When orthorhombic Br1 F3 Rb4 [Pmmm] is calculated with SevenNet-l3i5 (machine-learned potential), the unit cell volume is 234.9 Å³, the number of atoms in the cell is 8 and the volume per atom is 29.36 Å³. When monoclinic C₁₅H₁₇O₄P [P2₁] is calculated with r2SCAN+rVV10, the volume of the conventional unit cell is 684.5 Å³, the number of atoms in the cell is 74 and the volume per atom is 9.250 Å³. We ran DFT (r2SCAN) on monoclinic Ca2 Ge1 Sn1 [P2₁/m] and found that its cell volume V is 219.8 Å³ and its number of atoms in the cell is 8. We ran WC on CdHgSe2 [P-4m2] and found that its unit cell volume is 117.1 Å³ and its number of atoms in the cell is 4. When baddeleyite (ZrO₂) is calculated with rigid-ion Morse (force field), the conventional cell volume is 141.6 Å³, the number of atoms in the cell is 12 and the volume per atom is 11.80 Å³. When cubic Fe1 Ru1 Si2 [Fm-3m] is calculated with DFT (r2SCAN), the cell volume V is 182.2 Å³ and the number of atoms in the cell is 16. We ran DFT-PBEsol on monoclinic Bi1 In2 Sb1 [P2₁/m] and found that its cell volume V is 226.0 Å³ and its number of atoms in the cell is 8. When HgZn3STe3 [P3m1] is calculated with DFT (LDA), the unit-cell volume is 215.8 Å³, the number of formula units Z is 1 and the volume per atom is 26.97 Å³. When monoclinic Co1 N5 Ti2 W1 [Cm] is calculated with hybrid DFT (HSE06), the cell volume is 190.1 Å³, the number of formula units Z is 2 and the volume per atom is 10.56 Å³. We ran DFT-PBEsol on monoclinic Ca8 Mg2 Rh1 [C2/m] and found that its cell volume (Z = 2) is 714.3 Å³. When orthorhombic Ag1 Al2 Sr1 Zn1 [Imm2] is calculated with DFT (r2SCAN), the unit-cell volume (10 atoms) is 215.4 Å³ and the volume per atom is 21.54 Å³. When orthorhombic Au5 K3 Tl1 [Imma] is calculated with DFT-PBE, the cell volume is 991.8 Å³ and the number of atoms in the cell is 36. When tetragonal Fe1 Pd1 Sb1 [P4/nmm] is calculated with PET-OMat-S (machine-learned potential), the cell volume is 103.2 Å³ and the number of formula units Z is 2. When orthorhombic Ba1 O8 Sr1 Y4 [Pmc2₁] is calculated with hybrid DFT (HSE06), the volume of the unit cell is 421.4 Å³, the number of formula units Z is 2 and the volume per atom is 15.05 Å³. When In4P3Sb [R3m] is calculated with r2SCAN+D3(BJ)+SOC, the unit-cell volume (hexagonal axes) is 660.9 Å³, the number of formula units Z is 3 and the volume per atom is 27.54 Å³. When orthorhombic Ca2 Mn1 O4 [Cmce] is calculated with r2SCAN+U, the unit cell volume is 322.6 Å³, the number of formula units Z is 4 and the volume per atom is 11.52 Å³.